DFT results

r2SCAN gives LaHS (space group P63/mmc) an enthalpy of formation of -1.85 eV atom⁻¹.
r2SCAN+rVV10 gives BAs (110) [F-43m] on top of La2O3 (110) [Ia-3] a work of separation W_sep of 0.83 J/m^2, a minimum atom–atom distance between film and substrate of 1.37 Å and an interface dipole of 1.90 eV.
r2SCAN+rVV10 predicts that zinc diphosphide (space group P42/ncm) has a net spin moment of 0.00 μB per atom.
PET-OMat-S (machine-learned potential) gives LiYS2 (space group R3m) (remark: without LO-TO splitting) a highest phonon wavenumber at q = 0 (without LO–TO splitting) of 315 cm^-1.
HSE06 gives Pt3Cu2 (space group R-3m) (at 8 GPa) an atomic volume of 13.6 Å³ per atom.
r2SCAN+rVV10 shifted to the HSE06 gap gives Na2Pb3UTe6 (space group C2/m) a calculated blueshift of the absorption onset from the bandgap of 0.22 eV, a direct absorption edge (α = 10 μm⁻¹) of 2.38 eV, a 589 nm absorption coefficient due to k-conserving transitions of 5.4 per μm and a theoretical maximum power conversion efficiency of a 0.5 μm thick solar cell from direct absorption of 25.3 %.
r2SCAN+rVV10 predicts that Rb2BeSiSe4 (space group Fddd) has a rubidium electric field gradient (V_zz) of 3.30 ×10²¹ V/m², a η_Q(Rb) of 0.01, an unsigned quadrupole coupling constant (QCC) of Rb of 10.7 MHz, a highest nuclear quadrupole resonance frequency of rubidium of 5.33 MHz, a beryllium electric field gradient (V_zz) of 0.049 ×10²¹ V/m² and a η_Q(Be) of 0.60.
r2SCAN+rVV10 predicts that W (100) [Im-3m] on top of MgO (100) [Fm-3m] (remark: this method failed a lab check: work of separation) has a work of separation W_sep of 0.957 J/m^2.
r2SCAN gives the (110) surface of cubic BaSnO3 (space group Pm-3m) (ending in half a plane of O over BaSnO) an energy of filled surface states above the top of the valence band of 0.42 eV and a mean in-plane tensile surface stress of 0.0 N/m.
r2SCAN+rVV10 predicts that Ba3Au8Bi3 (space group C2/m) has a 6p orbital population per Bi atom (occupied states) of 3.8 and a normalized first moment of the occupied Bi 6p projected density of states about E_F of -3.04 eV.
r2SCAN gives the (100) surface of U2Ir2Sn (space group P4/mbm) (Sn termination above Ir) a work function of 4.27 eV.
HSE06 predicts that the Ce_Si defect in non-crystalline HfSiO4 (remark: this method failed its lab check; a learned potential made the glass) has a σ[ε(0/-1)] over sites, level referenced to the VBM of 0.41 eV.
r2SCAN predicts that SrBe3O4 (space group P-62c) (at 300 K) has a median phonon MFP for thermal transport of 10 nm, a median group velocity of heat-carrying phonons of 3.9 km s⁻¹ and a thermal-conductivity-weighted median phonon lifetime of 2.6 ps.
LDA gives the (11-20) surface of SrAl2As2 (space group P63/mmc) (8.0 Å film) (remark: doubtful: it includes the strain energy of another functional's geometry) a surface energy per unit area of 0.87 J/m^2.
r2SCAN gives Mg3Pd (space group P63cm) an energy below which phonons contribute half of the electrical resistivity at 77 K of 9.3 meV.
r2SCAN with HSE06 band edges gives O vacancy in MgCoBO4 (space group Pnma) (site 4c at 0.05 0.25 0.74) a charge-state transition level (+/0) referenced to the VBM of 2.54 eV and a charge-state transition level (+/0) under the CBM of 1.86 eV.